First-principles data

Formula & Space group & Functional & Result \\
\hline
MgNiSn2O6 & R3 & r²SCAN & unit cell volume (hexagonal axes) 335.7 Å³; number of formula units Z 3 \\
C13H15NO3 & Cc & r²SCAN+rVV10 & unit cell volume (Z = 4) 1121 Å³ \\
Ga4Al3P2As5 & R3m & PET-OMAD-S (machine-learned potential) & unit cell volume (hexagonal axes, Z = 3) 926.1 Å³ \\
Li2FeV(P2O7)2 & P1 & r²SCAN+U & unit cell volume 258.9 Å³; number of atoms in the cell 22 \\